Q: What does PBEsol give for As7 Ga3 In4 (space group R3m) (biaxially strained by -1% in the (0001) plane)?
A: The energy relative to the unstrained cell is 1.942 meV/atom and the mean in-plane stress, positive in tension is -1.257 GPa.

Task: estimate the PBEsol result for Al1 As3 B1 Ga1 (space group P3m1).
Answer: lowest optical phonon at the zone centre (negative if imaginary) 58.08 cm⁻¹, mean lattice thermal conductivity at 300 K 25.20 W/(m K), lattice thermal conductivity across the c axis at 300 K 27.91 W/(m K) and mean lattice thermal conductivity at 300 K with a single isotope of each element 25.60 W/(m K)

Q: What does r²SCAN+rVV10 give for Al1 H4 K1 (space group I4₁/a)?
A: The density is 1.33 g/cm³, the energy above competing phases is -29 meV/atom and the cohesive energy is 2.61 eV/atom.
Measurements on Al1 H4 K1 (Pnma) find a density of 1.24 g/cm³.

Q: What does PBEsol give for rock-salt NaF (space group Fm3̄m)?
A: The lattice constant a is 4.645 Å, the density is 2.783 g/cm³, the mean distance to the nearest neighbour is 2.323 Å and the mean distance from F to its 6 nearest neighbours is 2.323 Å.
When NaF (Fm-3m) is measured, a = 4.6 Å and the density is 2.79 g/cm³ (cubic, single crystal, 298 K).

Q: What does PBEsol give for rock-salt BaTe (space group Fm3̄m)?
A: The mean electron effective mass is 0.34 m_e.

Q: What does r2SCAN give for O2 Pd1 (space group Pnnm) (temperature: 600, doping: 21)?
A: The two-signed Seebeck coefficient at 600 K is 43 μV/K.

Q: What does r²SCAN+rVV10 give for MgGeN2 (space group R3m) (remark: doubtful: it includes the strain energy of another functional's geometry)?
A: The formation energy is -0.6 eV/atom.

Q: What does PET-OMAD-S (machine-learned potential) give for InAlPSb (space group P3m1)?
A: The shear modulus (Hill average) is 20.46 GPa, the Young's modulus (Hill average) is 54.68 GPa, the elastic constant C11 is 78.70 GPa, the elastic constant C12 is 44.15 GPa, the elastic constant C13 is 36.13 GPa and the elastic constant C33 is 114.8 GPa.

Q: What does MACE-MPA-0 (machine-learned potential) give for Ge2 La1 Mg2 (space group P3̄m1)?
A: The volume is 25 Å³/atom.

Task: estimate the PET-OMAD-S (machine-learned potential) result for Ga1 N2 Y1 (space group P3m1).
Answer: volume 15 Å³/atom

Task: estimate the r2SCAN result for C1 Cr2 O5 (space group C2/c).
Answer: formation energy -2.0 eV/atom

Task: estimate the HSE06 result for O4 Rb4 Ti1 (space group I4̄).
Answer: calculated band gap 3.6 eV